Compound  Symmetry  Method  Result
orthorhombic Na₂HgSI₂  Cmcm  r2SCAN+rVV10  quadrupole coupling size (S) 27.7 MHz; highest NQR line (S) 13.9 MHz; field gradient Vzz (I) -4.28 ×10²¹ V/m²; field gradient's asymmetry (I) 0.46; quadrupole coupling size (I) 71.3 MHz; highest NQR line (I) 20.6 MHz
monoclinic ordered ZnSnSb₀.₅P₁.₅  C2  r²SCAN  formation energy -0.20 eV/atom
monoclinic Ca₂Ni₃Zn₂  C2/m  r²SCAN  formation energy -0.15 eV/atom
tetragonal ZrTi₂CuN  P4/mmm  r²SCAN  states at the Fermi level per eV per atom of its element (Zr 4d) 0.54; states at the Fermi level per eV per atom of its element (Ti 3d) 0.80; states at the Fermi level per eV per atom of its element (Cu 3d) 0.12; states at the Fermi level per eV per atom of its element (N 2p) 0.030